Computed values

formula  symmetry  method  result
BaMn₂O₃  Immm  r2SCAN+U  average self-force constant of Ba 96 N/m; average self-force constant of Mn 148 N/m; average self-force constant of O 120 N/m
K₂ZnSiSe₄  Fddd  r2SCAN+rVV10  average self-force constant of K 21 N/m; average self-force constant of Zn 96 N/m; average self-force constant of Si 257 N/m; average self-force constant of Se 115 N/m
ScV₃O₉  C2/c  r2SCAN meta-GGA  average self-force constant of Sc 214 N/m; average self-force constant of V 787 N/m; average self-force constant of O 258 N/m
RbHf2Br9  P2/c  r2SCAN+rVV10  average self-force constant of Rb 11 N/m; average self-force constant of Hf 222 N/m; average self-force constant of Br 78 N/m
C₇H₇MnN₇O  Cc  r2SCAN+rVV10  average self-force constant of Mn 127 N/m; average self-force constant of C 809 N/m; average self-force constant of O 455 N/m; average self-force constant of N 678 N/m; average self-force constant of H 228 N/m
CrSe₂  R3m  r2SCAN+rVV10  average self-force constant of Cr 212 N/m; average self-force constant of Se 133 N/m
CsC2N5  C2/c  r2SCAN meta-GGA  average self-force constant of Cs 29 N/m; average self-force constant of C 841 N/m; average self-force constant of N 580 N/m
Y₆TeO₁₂  R3̄  r2SCAN meta-GGA  average self-force constant of Y 244 N/m; average self-force constant of Te 695 N/m; average self-force constant of O 193 N/m
NbFeRuAl  F-43m  r2SCAN meta-GGA  average self-force constant of Nb 264 N/m; average self-force constant of Fe 179 N/m; average self-force constant of Ru 266 N/m; average self-force constant of Al 164 N/m
MnCu₃  Pm3̄m  r2SCAN meta-GGA  average self-force constant of Mn 134 N/m; average self-force constant of Cu 98 N/m
ordered Ga₀.₅Al₀.₅BO₃  R3̄  r2SCAN meta-GGA  average self-force constant of Ga 262 N/m; average self-force constant of Al 295 N/m; average self-force constant of B 641 N/m; average self-force constant of O 381 N/m
Ti₃O  P3̄1c  r2SCAN meta-GGA  average self-force constant of Ti 189 N/m; average self-force constant of O 184 N/m
RbBa₂(N₃)₅  P2/c  r2SCAN meta-GGA  average self-force constant of Rb 32 N/m; average self-force constant of Ba 79 N/m; average self-force constant of N 688 N/m
SrIrTeO6  P-31c  r2SCAN meta-GGA  average self-force constant of Sr 96 N/m; average self-force constant of Ir 655 N/m; average self-force constant of Te 637 N/m; average self-force constant of O 225 N/m
RbAuS  Cmcm  r2SCAN+rVV10  average self-force constant of Rb 31 N/m; average self-force constant of Au 128 N/m; average self-force constant of S 135 N/m
CaPdPt2O6  Cmmm  r2SCAN meta-GGA  average self-force constant of Ca 144 N/m; average self-force constant of Pd 355 N/m; average self-force constant of Pt 623 N/m; average self-force constant of O 262 N/m